Calculations on Co3GaAl2 (P4/mmm) with SevenNet-0 (machine-learned potential) yield a unit cell volume (6 atoms) of 70.68 Å³.

Calculations on Na3LiNiTeO6 (C2) with r²SCAN+U yield a cell volume V (Z = 2) of 263.0 Å³.

Calculations on Mn2GeO4 (Cmcm) with r²SCAN+U yield a cell volume V (28 atoms) of 337.4 Å³ and a volume per atom of 12.05 Å³.

With DFT-r2SCAN, we obtain for NaSCN (Pnma) a volume of the conventional unit cell of 298.9 Å³ and a number of formula units Z of 4.

With SevenNet-l3i5 (machine-learned potential), we obtain for InBi (Fm-3m) a cell volume of 251.1 Å³, a number of formula units Z of 4 and a volume per atom of 31.39 Å³.

Calculations on CoRuSi4 (P4/mmm) with MACE-MPA-0 (machine-learned potential) yield a volume of the conventional unit cell (Z = 1) of 83.65 Å³.

With DFT-HSE06, we obtain for Y2CS (R-3m) a conventional cell volume (hexagonal axes) of 227.0 Å³ and a number of atoms in the cell of 12.

With DFT-r2SCAN, we obtain for Ca2CdAsSb (Cmc21) a unit cell volume (Z = 4) of 559.4 Å³.